First-principles data

TiMo3W2PtCu (Pm) by PBEsol => density of states within about 0.2 eV of the Fermi level 1.047 states/eV per atom
C15 TaV2 (Fd-3m), -3% uniaxial strain along [110], other dimensions held by mBEEF => density of states within about 0.2 eV of the Fermi level 1.313 states/eV per atom, energy relative to the unstrained cell 9.723 meV/atom, uniaxial stress, positive in tension -8.495 GPa
Ti2Ga (Cmcm), (001) surface, 11.3 Å film by HSE06 => density of states within about 0.2 eV of the Fermi level 0.788 states/eV per atom
Ti2Pd2Ni2InAl (P-4m2), on the lattice of Ti2Pd2Au2InAl by BEEF-vdW => density of states within about 0.2 eV of the Fermi level 0.953 states/eV per atom